Simulation summary

With DFT (r2SCAN), we obtain for trigonal BaSr10Ca6 (space group P-31m) a unit cell volume of 908.3 Å³, a number of atoms in the cell of 17 and a volume per atom of 53.43 Å³. With r2SCAN+D3(BJ)-ATM, we obtain for monoclinic NaZnSO4F (space group C2/c) a unit cell volume (32 atoms) of 365.8 Å³. With DFT (r2SCAN), we obtain for monoclinic Mn3Pt7 (space group C2/m) a unit cell volume of 299.0 Å³ and a number of formula units Z of 2. With DFT-PBE, we obtain for body-centered cubic Nb a unit cell volume of 36.12 Å³ and a number of atoms in the cell of 2. With MS-PBEl, we obtain for trigonal Hf4Al2CB (space group P-3m1) a unit cell volume of 137.5 Å³, a number of atoms in the cell of 8 and a volume per atom of 17.19 Å³. With PET-OMat-S (machine-learned potential), we obtain for rhombohedral ZrPtNi3Pd (space group R3m) a unit cell volume (hexagonal axes) of 250.0 Å³ and a number of formula units Z of 3. With DFT (r2SCAN), we obtain for CaPtSiGe2 (space group I4mm) a unit cell volume (10 atoms) of 190.0 Å³. With PET-MAD-S 1.6 (machine-learned potential), we obtain for tetragonal Al4GaSb5 (space group I-4) a unit cell volume (20 atoms) of 588.8 Å³. With DFT (r2SCAN), we obtain for rhombohedral MgWC2 (space group R-3m) a unit cell volume (hexagonal axes) of 130.1 Å³, a number of formula units Z of 3 and a volume per atom of 10.84 Å³. Calculations on PbSn4Se5 (space group I4/mmm) with DFT (r2SCAN) yield a unit cell volume (Z = 2) of 553.9 Å³. With DFT (r2SCAN), we obtain for Mg2Mn5Se2Te5 (space group R3m) (remark: not the ground state) a unit cell volume (hexagonal axes) of 1287 Å³ and a number of formula units Z of 3. Calculations on monoclinic SnSi3Ge6 (space group Cm) with hybrid DFT (HSE06) yield a unit cell volume of 461.5 Å³ and a number of formula units Z of 2. Calculations on FeNb2Ga2 (space group P4/mbm) with MS-PBEl yield a unit cell volume (Z = 2) of 155.6 Å³. With DFT (r2SCAN), we obtain for Be7FeAl8Si8N24 (space group P1) a unit cell volume of 441.1 Å³, a number of atoms in the cell of 48 and a volume per atom of 9.190 Å³. With PET-MAD-S 1.6 (machine-learned potential), we obtain for trigonal In3PAsSb (space group P3m1) a unit cell volume (6 atoms) of 177.1 Å³. With PET-OMAD-S (machine-learned potential), we obtain for orthorhombic TiMoCu6 (space group Pmm2) a unit cell volume of 99.34 Å³, a number of formula units Z of 1 and a volume per atom of 12.42 Å³. Calculations on monoclinic KAc2(IO6)(O2) (space group P2/m) with DFT (r2SCAN) yield a unit cell volume (Z = 1) of 179.6 Å³. Calculations on orthorhombic TiNb2C2 (space group Immm) with r2SCAN+rVV10 yield a unit cell volume of 128.2 Å³ and a number of formula units Z of 2. Calculations on Hf2TiMoN4 (space group P2/m) with HSE03 yield a unit cell volume (Z = 1) of 85.11 Å³. Calculations on Zr2Al3 (space group P4/m) with HISS+SOC yield a unit cell volume (Z = 2) of 184.8 Å³ and a volume per atom of 18.48 Å³. With GFN1-xTB (tight binding), we obtain for ST12 Ge a unit cell volume (12 atoms) of 268.6 Å³ and a volume per atom of 22.38 Å³. Calculations on tetragonal Cu4MnS4 (space group I-42m) with DFT (r2SCAN) yield a unit cell volume (18 atoms) of 302.9 Å³. With optB88-vdW, we obtain for trigonal SnHfS2Se2 (space group P3m1) a unit cell volume of 149.6 Å³ and a number of atoms in the cell of 6. Calculations on CaSn(CO3)2 (space group Pc) with DFT (r2SCAN) yield a unit cell volume of 263.4 Å³ and a number of formula units Z of 2.